DFT results

CsSrCu2Cl6 (P-1, #2) | r2SCAN+U+rVV10 | formation energy: -1.66 eV/atom
NbV5Sb2 (P-4m2, #115) | r2SCAN | colour CIELAB (L*): 82 | colour CIELAB (a*): 1 | colour CIELAB (b*): 1 | colour CIELAB (C*): 1
RbFePaO5 (C2/c, #15) | HSE06 | theoretical least direct gap: 1.69 eV
lapieite (CuNiSbS3) | r2SCAN | energy above hull: 0.0 meV/atom | cohesive energy: 3.71 eV/atom | density: 5.02 g/cm³ | formation energy with spin-orbit coupling: -0.385 eV/atom [experiment: density = 4.97 g/cm³ (lapieite)]
Mg4Zr (I4/mmm) | r2SCAN | field gradient Vzz (Zr): 4.99 ×10²¹ V/m² | field gradient's asymmetry (Zr): 0.00 | quadrupole coupling size (Zr): 21.2 MHz | highest NQR line (Zr): 6.37 MHz
K3Cu2Br2Cl5 (I4/mmm, #139) | r2SCAN | Curie Weiss temperature: -104 K
K2CuHgF6 (I4/m, #87) | r2SCAN | energy above hull: 14 meV/atom | cohesive energy: 3.40 eV/atom | density: 4.93 g/cm³ | formation energy with spin-orbit coupling: -2.265 eV/atom
ThNCl (P4/nmm, #129), n-type carriers | r2SCAN + spin-orbit coupling | highest power factor over relaxation time (300 K): 3.6 ×10¹⁰ W/(m K² s) | highest power factor over relaxation time (600 K): 9.7 ×10¹⁰ W/(m K² s) | highest power factor over relaxation time (900 K): 17 ×10¹⁰ W/(m K² s)
CaIn5 (Cmmm) | r2SCAN | permittivity at 633 nm (ε1): -30 | permittivity at 633 nm (ε2): 23
YSc2In3Se6 (P63/mcm, #193) | r2SCAN+rVV10 | shear modulus: 27 GPa | Young's modulus: 67 GPa
SrRhAl2 (Cmcm) | r2SCAN | unscreened plasma energy of free electrons: 4.43 eV | least unscreened plasma energy over polarisations: 2.48 eV | lowest plasmon: 13.36 eV | plasmonic quality −ε1/ε2 at 633 nm: 0.73 | sunlight absorbed by an opaque piece: 40 % | daylight through a 10 nm film: 49 %
Sn6TeSe5 (C2/m) | HSE06 | theoretical band gap: 0.00 eV